DFT results

formula, symmetry, system, method, remark, result
Cd3Zn3SeTe5, #156, +3% [0001] uniaxial strain, PET-MAD-S 1.6+D3(BJ) (machine-learned potential), -, lowest ω_opt(Γ) (< 0 if imaginary) 21.23 cm-1
KSbTe2, R-3m, -, PET-OMat-S (machine-learned potential), -, lowest ω_opt(Γ) (< 0 if imaginary) 65.95 cm-1; average lattice thermal conductivity at 300 K 1.060 W/(m·K); lattice thermal conductivity κ_⊥ (normal to c) at 300 K 1.199 W/(m·K); κ_L along the c axis at 300 K 0.784 W/(m·K); average lattice thermal conductivity of the isotopically pure crystal at 300 K 1.064 W/(m·K)
Pd3Cu2In2, #12, -, PET-OMat-S (machine-learned potential), -, lowest ω_opt(Γ) (< 0 if imaginary) 77.08 cm-1
Sb2Se2Te, #160, +1.2% [1-100] uniaxial strain, rVV10, -, lowest ω_opt(Γ) (< 0 if imaginary) 42.87 cm-1
NaAgS, #216, -, PET-OMAD-S (machine-learned potential), -, lowest ω_opt(Γ) (< 0 if imaginary) 100.2 cm-1
LaTi2TaO8, I-4m2, -, PET-OMat-S+D3(BJ) (machine-learned potential), -, lowest ω_opt(Γ) (< 0 if imaginary) 98.02 cm-1; average lattice thermal conductivity at 300 K 2.877 W/(m·K); lattice thermal conductivity κ_⊥ (normal to c) at 300 K 2.620 W/(m·K); κ_L along the c axis at 300 K 3.389 W/(m·K); average lattice thermal conductivity of the isotopically pure crystal at 300 K 2.877 W/(m·K)
Ca4Sc6O13, #217, -, rigid-ion Morse (force field), -, lowest ω_opt(Γ) (< 0 if imaginary) 40.03 cm-1
SrCa4CdSe6, #12, -, GGA-PBEsol, -, lowest ω_opt(Γ) (< 0 if imaginary) 55.93 cm-1
VNb2, #164, -, PET-OMat-S (machine-learned potential), -, lowest ω_opt(Γ) (< 0 if imaginary) 139.3 cm-1
Ti3NbMoGe3, P4mm, -, SevenNet-l3i5 (machine-learned potential), doubtful: it relaxed to a cell whose proportions differ from the given one's by over 8%, lowest ω_opt(Γ) (< 0 if imaginary) 66.67 cm-1
Pt5Cu, #189, -, HSE06, -, lowest ω_opt(Γ) (< 0 if imaginary) 18.66 cm-1
Ca2Al2Se5, #164, -, rVV10, -, lowest ω_opt(Γ) (< 0 if imaginary) 37.47 cm-1